We ran AM05 on Sn3STe2 (No. 139) and found that its volume of the unit cell is 346.2 Å³ and its number of atoms in the cell is 12. We ran DFT (LDA) on K2Mn(SO4)2·2H2O (No. 2) and found that its cell volume V (Z = 2) is 417.2 Å³ and its volume per atom is 10.98 Å³. When MgCd2S2Se (No. 44) is calculated with MS-PBEl, the conventional cell volume (12 atoms) is 314.3 Å³ and the volume per atom is 26.19 Å³. When AgTe5 (No. 63) is calculated with DFT-r2SCAN, the unit cell volume (24 atoms) is 720.5 Å³. We ran SCAN on MnGeO3 (Pbca) and found that its conventional cell volume (Z = 16) is 972.8 Å³. When InGaScAsS3 (No. 8) is calculated with r²SCAN+D3(BJ)-ATM, the unit cell volume is 362.1 Å³ and the number of atoms in the cell is 14. When C40 TiSi2 is calculated with DFT (LDA), the cell volume V is 122.4 Å³ and the number of atoms in the cell is 9. We ran EAM (force field) on CoCu8 (No. 139) and found that its cell volume V (18 atoms) is 211.5 Å³. When GeBi2Sb2Te7 (P-3m1) is calculated with rev-vdW-DF2, the cell volume is 390.0 Å³ and the number of formula units Z is 1. When TaTi5C3 (No. 157) is calculated with SG4, the unit-cell volume (Z = 1) is 116.8 Å³. We ran DFT-r2SCAN on RbNaNiP2 (Cmcm) and found that its conventional cell volume (Z = 4) is 443.2 Å³ and its volume per atom is 22.16 Å³. When HfTiW4 (No. 216) is calculated with DFT-PBEsol, the unit cell volume is 417.8 Å³, the number of formula units Z is 4 and the volume per atom is 17.41 Å³. We ran DFT-r2SCAN on Li2ZnGeS4 (Pmn21) and found that its conventional cell volume is 317.9 Å³, its number of atoms in the cell is 16 and its volume per atom is 19.87 Å³. We ran DFT-PBEsol on Mg2Zn5Se7 (No. 160) and found that its conventional cell volume (hexagonal axes, 42 atoms) is 982.1 Å³. When SrLa2TaAs5 (P21/m) is calculated with DFT-r2SCAN, the unit cell volume (Z = 2) is 435.1 Å³. When Bi12TiO20 (I23) is calculated with PBE+D3, the unit cell volume (Z = 2) is 1060 Å³.